DFT results

We ran r²SCAN on MgAg2O2 (space group Ibam) and found that its magnetic moment per formula unit is 0.00 μB.
When AlAuV (space group Cmcm) is calculated with GGA-PBEsol (remark: another spin order may be lower), the net magnetic moment is 1.36 μB/formula unit.
We ran r²SCAN on Ti3Si7 (space group Cmcm) and found that its total magnetic moment is 0.00 μB per formula unit.
We ran r²SCAN on Hf2NbAl (space group Fm-3m) and found that its magnetic moment per formula unit is 0.00 μB.
We ran r2SCAN+rVV10 on CuCSO3F3 (space group R-3) and found that its net moment is 0.00 μB/formula unit.
When Pd6FeMg (space group Fmm2) is calculated with r²SCAN (remark: another spin order may be lower), the net moment per formula unit is 4.91 μB.
When Co2AlO4 (space group Fd-3m) is calculated with r²SCAN (remark: another spin order may be lower), the total spin moment is 7.0 μB per formula unit.
When Co5Ca (space group P6/mmm) is calculated with LDA (VWN), the total magnetic moment is 7.80 μB per formula unit.